We ran r2SCAN+rVV10 on AuP2 in C2/c and found that its unit cell volume is 220.2 Å³ and its number of formula units Z is 4.